DFT results

Ca₂Pd₆Sb (space group #12)
functional: r2SCAN meta-GGA
remark: metallic, and in good metals electrons carry most of the heat
Pugh's ductility index (B/G): 3.61
longitudinal speed of sound: 4.24 km/s
shear wave velocity: 1.91 km/s
vm: 2.15 km/s
Debye temp.: 240 K
minimum phonon thermal conductivity: 0.63 W/mK

Al₂Fe₇ (space group #164)
functional: PBEsol+SOC
magnetization M: 1.55 μ_B/atom